First-principles data

Within r2SCAN+U, V2SbO6 (P4_2nm, tetragonal) is found to have an electron mass (in the ab plane) of 6.9 m_e and an electron mass (along c) of 32 m_e.
BaGeSe2 (Pmc2_1, orthorhombic) was studied in r2SCAN+rVV10, where its electron mass (along b) equals 0.36 m_e, its electron mass (along a) equals 0.50 m_e and its electron mass (along c) equals 0.52 m_e.
Li5US5 (C2/m, monoclinic) was studied in r²SCAN, where its electron mass (along b) equals 4.8 m_e, its electron mass (at 21° from [101]) equals 7.2 m_e and its electron mass (at 8° from [10−1]) equals 32 m_e.
V6O5F19 (Cm) was studied in r2SCAN+U+rVV10, where its electron mass (along [101]) equals 3.3 m_e.
BaLa2PtO5 (P4/mbm, tetragonal) was studied in r²SCAN, where its electron mass (in the ab plane) equals 0.66 m_e and its electron mass (along c) equals 1.3 m_e.
TlNpF5 (Immm, orthorhombic) was studied in r²SCAN, where its electron mass (along a) equals 2.1 m_e.
Rb2PaSb2S6 (C2/m, monoclinic) was studied in r2SCAN+rVV10, where its electron mass (at 2° from a) equals 0.82 m_e, its electron mass (along b) equals 1.3 m_e and its electron mass (at 2° from the normal to the ab plane) equals 19 m_e.
Within r2SCAN+rVV10, C4H8AgNO2S (P2_12_12_1, orthorhombic) is found to have an electron mass (along c) of 3.8 m_e, an electron mass (along a) of 6.1 m_e and an electron mass (along b) of 7.1 m_e.
Within r2SCAN+U, BiMn(BO3)2 (P-1, triclinic) is found to have an electron mass (at 19° from c) of 1.1 m_e, an electron mass (at 6° from b) of 2.2 m_e and an electron mass (at 19° from the normal to the bc plane) of 9.4 m_e.
Within r2SCAN+rVV10, (NH4)2CuF4·2H2O (C2/c, monoclinic) is found to have an electron mass (along c) of 14 m_e.
HgSbF6 (P42/mcm) was studied in r²SCAN, where its electron mass (in the ab plane) equals 1.1 m_e and its electron mass (along c) equals 0.63 m_e.
Within r2SCAN+rVV10, RbLiPtBr6 (P312, trigonal) is found to have an electron mass (in the ab plane) of 6.1 m_e and an electron mass (along c) of 4.8 m_e.